First-principles data

orthorhombic CeNiSi4 [Cmcm, orthorhombic] was studied in r²SCAN, where its cell volume V (Z = 4) equals 389.7 Å³.

triclinic MgNb3O8 [P1, triclinic] was studied in r²SCAN, where its cell volume V equals 137.0 Å³ and its number of formula units Z equals 1.